Simulation summary

LC-ωPBE predicts that CaPdF$_{6}$ (Fm$\bar{3}$m) ((111) biaxial strain, ε = +2%) has a calculated VBM–CBM gap of 10.17 eV.

r²SCAN+rVV10 gives Cu3TeS (P21/m) an elastic shear modulus of 16.2 GPa, an elastic modulus of 44.1 GPa, a negative ratio of transverse to axial strain of 0.36, a crystallographic density D$_{x}$ of 6.43 g/cm3 and a B of 50.1 GPa.

DFT (PBEsol) gives TiRu$_{2}$Ge (Fm$\bar{3}$m) (+1.8% [110]/[001] shear strain) a density of states within about 0.2 eV of the Fermi energy of 0.046 states/eV per atom, an energy relative to the unstrained structure of 1.661 meV atom⁻¹ and a shearing stress (τ) of 2.165 GPa.

HSE06 + SOC gives n-type conduction in ZnIn$_{3}$AsSe$_{4}$ (P1) a Seebeck coefficient (1e+18 cm⁻³ doping, 600 K) of -325 μV/K, a Seebeck coefficient (1e+19 cm⁻³ doping, 600 K) of -148 μV/K and a Seebeck coefficient (1e+20 cm⁻³ doping, 600 K) of -46 μV/K.

r2SCAN meta-GGA gives Ru-99 Moessbauer spectrometry of Sc$_{5}$Ru$_{4}$Rh (P4/mmm) an average isomer shift relative to Ru metal of -0.12 mm/s.

r2SCAN meta-GGA predicts that Ba$_{2}$Rh$_{2}$Sn (C2/c) has a bulk resistivity times mean free path along the axis where the product is largest of 49.7 ×10⁻¹⁶ Ω m².

r2SCAN meta-GGA gives La$_{6}$Pt$_{13}$Al$_{4}$ (Im$\bar{3}$m) a wavelength of the dip in R(λ) of 470 nm and a reflectivity at the dip of 40 %.

r2SCAN meta-GGA predicts that SrMgSn (P$\bar{6}$2m) has a calculated VBM–CBM gap of 0.00 eV.

r2SCAN meta-GGA predicts that Sc$_{6}$Ga$_{5}$Sb (Cmmm) has a Sc 3d projected DOS at the Fermi level (states/eV per Sc atom) of 0.90, a Ga 4s projected DOS at the Fermi level (states/eV per Ga atom) of 0.053, a Ga 4p projected DOS at the Fermi level (states/eV per Ga atom) of 0.28, a Sb 5s projected DOS at the Fermi level (states/eV per Sb atom) of 0.061 and a Sb 5p projected DOS at the Fermi level (states/eV per Sb atom) of 0.23.

r²SCAN with HSE06 band edges predicts that a copper vacancy defect (Vac$_{\mathrm{Cu}}$) in lapieite (CuNiSbS$_{3}$) has a charge-state transition level (−1/0) referenced to the VBM of 0.02 eV and a charge-state transition level (−1/0) under the CBM of 1.40 eV.

r2SCAN meta-GGA gives the (101) surface of BaMgPt2O6 (Pnma) (remark: may be polar) a surface energy γ of 1.15 J/m^2.

r2SCAN meta-GGA gives Ru-99 Moessbauer spectrometry of TiRuOsSi (F$\bar{4}$3m) a δ(Ru) relative to metallic Ru of -0.40 mm/s and a nuclear quadrupole coupling constant of ruthenium of 0.00 mm/s.